Simulation summary

crystal, space group, functional, result
Ba2Ru2As2N, "C2/m, No. 12", DFT-r2SCAN, number of electrons in occupied 4p states per As atom 3.9; occupied As 4p band center relative to the Fermi level -3.61 eV; number of electrons in occupied 2p states per N atom 4.0; occupied N 2p band center relative to the Fermi level -5.01 eV
LaCe2Pd2Cu2Si4, "Immm, No. 71", DFT-r2SCAN, number of electrons in occupied 3p states per Si atom 3.1; occupied Si 3p band center relative to the Fermi level -2.71 eV
LaNiPdAl, "P-3m1, No. 164", DFT-r2SCAN, number of electrons in occupied 4d states per Pd atom 9.3; occupied Pd 4d band center relative to the Fermi level -3.62 eV; number of electrons in occupied 3p states per Al atom 2.2; occupied Al 3p band center relative to the Fermi level -2.84 eV
La2WO6, "P2/c, No. 13", DFT-r2SCAN, number of electrons in occupied 5d states per La atom 1.1; normalized first moment of the occupied La 5d projected density of states about the VBM -2.51 eV; number of electrons in occupied 4f states per La atom 0.2; normalized first moment of the occupied La 4f projected density of states about the VBM -1.39 eV; number of electrons in occupied 5d states per W atom 3.0; normalized first moment of the occupied W 5d projected density of states about the VBM -3.99 eV
YTeF, "P4/nmm, No. 129", DFT-r2SCAN, number of electrons in occupied 4d states per Y atom 1.6; normalized first moment of the occupied Y 4d projected density of states about the VBM -3.49 eV; number of electrons in occupied 5s states per Te atom 1.7; normalized first moment of the occupied Te 5s projected density of states about the VBM -10.17 eV; number of electrons in occupied 5p states per Te atom 4.6; normalized first moment of the occupied Te 5p projected density of states about the VBM -1.63 eV
Cs2ReH9, P-62m, DFT-r2SCAN, number of electrons in occupied 5p states per Cs atom 6.0; normalized first moment of the occupied Cs 5p projected density of states about the VBM -6.39 eV; number of electrons in occupied 5d states per Re atom 6.1; normalized first moment of the occupied Re 5d projected density of states about the VBM -1.11 eV; number of electrons in occupied 1s states per H atom 1.2; normalized first moment of the occupied H 1s projected density of states about the VBM -1.11 eV
Y2Ir4CuP3, "P-4m2, No. 115", DFT-r2SCAN, number of electrons in occupied 3p states per P atom 3.5; occupied P 3p band center relative to the Fermi level -5.76 eV
Hf3TaAl2C2, "P3m1, No. 156", DFT-r2SCAN, number of electrons in occupied 5d states per Hf atom 3.0; occupied Hf 5d band center relative to the Fermi level -2.75 eV; number of electrons in occupied 5d states per Ta atom 3.9; occupied Ta 5d band center relative to the Fermi level -3.01 eV; number of electrons in occupied 3p states per Al atom 2.2; occupied Al 3p band center relative to the Fermi level -2.53 eV